Task: estimate the r2SCAN+rVV10 result for lutetium oxyiodide (LuOI) in P4/nmm, No. 129.
Answer: m_n* parallel to the (001) plane 1.5 m₀ and effective mass of electrons along the crystallographic c axis 4.6 m₀